Simulation summary

Calculations on HfTi2TaN4 (Cmcm) with r2SCAN yield a shear modulus of 175 GPa and a Young's modulus of 439 GPa. Calculations on wadeite-type K2TiSi3O9 with r2SCAN yield a shear modulus of 48.2 GPa, a Young's modulus of 120 GPa, a Poisson ratio of 0.25, a density of 2.97 g/cm³, a hydrostatic bulk modulus of 77.6 GPa and a universal anisotropy index of 0.45. Calculations on Sr4Zr4O11 (No. 6) with r2SCAN yield a shear modulus of 80 GPa and a Young's modulus of 202 GPa. With PBEsol, we obtain for inverse perovskite Ti3AlN a shear modulus of 52 GPa and a Young's modulus of 143 GPa. With r2SCAN+rVV10, we obtain for MgBeSn2P4 (No. 82) a shear modulus of 39 GPa and a Young's modulus of 99 GPa. With r2SCAN, we obtain for Rh2MoAl (No. 123) a shear modulus of 147 GPa, a Young's modulus of 370 GPa, a Poisson ratio of 0.26, a density of 9.86 g/cm³, a hydrostatic bulk modulus of 252 GPa and a universal anisotropy index of 0.29. Calculations on Nb2VCo3 (No. 194) with r2SCAN yield a shear modulus of 94 GPa. Calculations on Ge3Si3As (No. 62) with r2SCAN yield a shear modulus of 20 GPa and a Young's modulus of 54 GPa. With r2SCAN, we obtain for Eu2BN2Br (No. 166) a shear modulus of 17.9 GPa, a Young's modulus of 48.1 GPa, a Poisson ratio of 0.34, a density of 5.64 g/cm³, a hydrostatic bulk modulus of 51.5 GPa and a universal anisotropy index of 1.0. With r2SCAN, we obtain for La2YGa4 (No. 71) a shear modulus of 35.9 GPa, a Young's modulus of 89.0 GPa, a Poisson ratio of 0.24, a density of 6.11 g/cm³, a hydrostatic bulk modulus of 56.3 GPa and a universal anisotropy index of 0.23. With r2SCAN, we obtain for PrPd2O4 (I41/a) a shear modulus of 42 GPa and a Young's modulus of 116 GPa. Calculations on Ta9MnFe10Sb10 (No. 115) with r2SCAN yield a shear modulus of 93 GPa and a Young's modulus of 237 GPa. Calculations on Hf6AuSb2 (No. 189) with r2SCAN yield a shear modulus of 64.1 GPa, a Young's modulus of 166 GPa, a Poisson ratio of 0.29, a density of 13 g/cm³, a hydrostatic bulk modulus of 132 GPa and a universal anisotropy index of 0.30. With r2SCAN, we obtain for Gd3CdAlS7 (No. 173) a shear modulus of 33.5 GPa, a Young's modulus of 84.5 GPa, a Poisson ratio of 0.26, a density of 5.32 g/cm³, a hydrostatic bulk modulus of 59.2 GPa and a universal anisotropy index of 0.12. Calculations on YPt2Al (No. 194) with r2SCAN yield a shear modulus of 50.1 GPa, a Young's modulus of 134 GPa, a Poisson ratio of 0.34, a density of 11.3 g/cm³, a hydrostatic bulk modulus of 136 GPa and a universal anisotropy index of 0.14. Calculations on samarium nitride (No. 225) with r2SCAN yield a shear modulus of 114 GPa and a Young's modulus of 275 GPa. With r2SCAN, we obtain for Mn3Ga (No. 139) a shear modulus of 50 GPa. Calculations on elpasolite (NH4)2NaCrF6 with r2SCAN+U yield a shear modulus of 18.6 GPa, a Young's modulus of 49.1 GPa, a Poisson ratio of 0.32, a density of 2.46 g/cm³, a hydrostatic bulk modulus of 44.7 GPa and a universal anisotropy index of 0.01. Calculations on PaAs2 (No. 129) with r2SCAN+rVV10 yield a shear modulus of 65 GPa and a Young's modulus of 165 GPa. Calculations on Ta3GaN (Cmcm) with r2SCAN yield a shear modulus of 108 GPa, a Young's modulus of 283 GPa, a Poisson ratio of 0.31, a density of 14.6 g/cm³, a hydrostatic bulk modulus of 245 GPa and a universal anisotropy index of 0.59. Calculations on Ba2AlTe4 (No. 11) with r2SCAN+rVV10 yield a shear modulus of 15.6 GPa, a Young's modulus of 39.7 GPa, a Poisson ratio of 0.28, a density of 5.29 g/cm³, a hydrostatic bulk modulus of 28.8 GPa and a universal anisotropy index of 1.8. With r2SCAN, we obtain for Sc2RhGeSi (C2/m) a shear modulus of 73.6 GPa, a Young's modulus of 184 GPa, a Poisson ratio of 0.25, a density of 5.62 g/cm³, a hydrostatic bulk modulus of 124 GPa and a universal anisotropy index of 0.09. With r2SCAN, we obtain for HfNbMo4 (Cmmm) a shear modulus of 99.3 GPa, a Young's modulus of 258 GPa, a Poisson ratio of 0.30, a density of 10.8 g/cm³, a hydrostatic bulk modulus of 216 GPa and a universal anisotropy index of 0.27. Calculations on LiV2Co2Pd7 (No. 123) with PBEsol yield a shear modulus of 90 GPa and a Young's modulus of 231 GPa. With PBEsol, we obtain for LuPdGa2 (No. 63) a shear modulus of 56 GPa and a Young's modulus of 146 GPa. Calculations on La2HfN3 (No. 164) with r2SCAN yield a shear modulus of 97 GPa and a Young's modulus of 245 GPa. With r2SCAN+rVV10, we obtain for Rb2Cu2TiSe4 (No. 132) a shear modulus of 21 GPa and a Young's modulus of 52 GPa. Calculations on TeSe2 (No. 166) with r2SCAN+rVV10 yield a shear modulus of 14.9 GPa, a Young's modulus of 38.3 GPa, a Poisson ratio of 0.29, a density of 5.64 g/cm³, a hydrostatic bulk modulus of 26.6 GPa and a universal anisotropy index of 3.0. With r2SCAN, we obtain for MgGa5O8 (No. 216) a shear modulus of 69 GPa and a Young's modulus of 183 GPa. With r2SCAN, we obtain for YZr4Rh5 (No. 123) a shear modulus of 35.9 GPa, a Young's modulus of 99.6 GPa, a Poisson ratio of 0.39, a density of 8.82 g/cm³, a hydrostatic bulk modulus of 148 GPa and a universal anisotropy index of 0.47. Calculations on BaLa2Th(BO3)4 (No. 2) with r2SCAN yield a shear modulus of 45 GPa and a Young's modulus of 117 GPa. Calculations on Co2TeO3 (No. 15) with r2SCAN+U yield a shear modulus of 19.7 GPa, a Young's modulus of 52.2 GPa, a Poisson ratio of 0.32, a density of 5.79 g/cm³, a hydrostatic bulk modulus of 23.1 GPa and a universal anisotropy index of 18.